Q: What does a learned potential, which relaxed it where DFT didn't give for Os₂AlP [#123]?
A: The volume, as a learned potential alone relaxes it is 12.89 Å³ per atom, the formation energy, as a learned potential alone relaxes it is -0.228 eV per atom and the energy above rivals, as a learned potential alone relaxes it is 203 meV per atom.

Task: estimate the a learned potential, which relaxed it where DFT didn't result for NaZn₂Bi₂ [#139].
Answer: volume, as a learned potential alone relaxes it 26.36 Å³ per atom, formation energy, as a learned potential alone relaxes it -0.134 eV per atom and energy above rivals, as a learned potential alone relaxes it 26 meV per atom

Task: estimate the a learned potential, which relaxed it where DFT didn't result for La₄Sn₉Ge [#38].
Answer: volume, as a learned potential alone relaxes it 26.94 Å³ per atom, formation energy, as a learned potential alone relaxes it -0.673 eV per atom and energy above rivals, as a learned potential alone relaxes it 20 meV per atom

Q: What does a learned potential, which relaxed it where DFT didn't give for SrCoBeP₂ [#119]?
A: The volume, as a learned potential alone relaxes it is 16.24 Å³ per atom, the formation energy, as a learned potential alone relaxes it is -0.750 eV per atom and the energy above rivals, as a learned potential alone relaxes it is 107 meV per atom.

Q: What does the learned potential PET-OMATPES, at its own relaxed structure and not DFT's give for La2Ni3Bi4 [P4mm]?
A: The volume, as a learned potential alone relaxes it is 23.88 Å³ per atom, the formation energy, as a learned potential alone relaxes it is -0.511 eV per atom and the energy above rivals, as a learned potential alone relaxes it is 65 meV per atom.

Task: estimate the the learned potential PET-MAD, at its own relaxed structure and not DFT's result for Cu₂MoO₄ [#88].
Answer: volume, as a learned potential alone relaxes it 66.10 Å³ per atom, formation energy, as a learned potential alone relaxes it -1.194 eV per atom and energy above rivals, as a learned potential alone relaxes it 206 meV per atom

Task: estimate the a learned potential, which relaxed it where DFT didn't result for Ca₃Mg₃Sb₄ [#220].
Answer: volume, as a learned potential alone relaxes it 28.15 Å³ per atom, formation energy, as a learned potential alone relaxes it -0.641 eV per atom and energy above rivals, as a learned potential alone relaxes it 294 meV per atom

Q: What does a learned potential, which relaxed it where DFT didn't give for HfVFe₄ [#216]?
A: The volume, as a learned potential alone relaxes it is 13.32 Å³ per atom, the formation energy, as a learned potential alone relaxes it is -0.114 eV per atom and the energy above rivals, as a learned potential alone relaxes it is 64 meV per atom.

Task: estimate the the learned potential PET-OMATPES, at its own relaxed structure and not DFT's result for V₂OCl₄ [#12].
Answer: volume, as a learned potential alone relaxes it 19.39 Å³ per atom, formation energy, as a learned potential alone relaxes it -1.746 eV per atom and energy above rivals, as a learned potential alone relaxes it 112 meV per atom